Ge3O4 (Pbam)
functional: r2SCAN
elastic constant C11: 136 GPa
elastic constant C12: 81.4 GPa
elastic constant C13: 58.3 GPa
elastic constant C22: 70.0 GPa
elastic constant C23: 38.0 GPa
elastic constant C33: 265 GPa

TiAl10Ba3O20 (C2/m)
functional: r2SCAN
elastic constant C44: 90.7 GPa
elastic constant C55: 81.7 GPa
elastic constant C66: 58.8 GPa
elastic constant C15: 5.7 GPa
elastic constant C25: 12.6 GPa
elastic constant C35: -11.1 GPa